First-principles data

Task: estimate the r²SCAN+D3(BJ) result for Mo2W2Se3S5 [Cm].
Answer: mean distance from Se to its 3 nearest neighbours 2.524 Å and mean distance from S to its 3 nearest neighbours 2.404 Å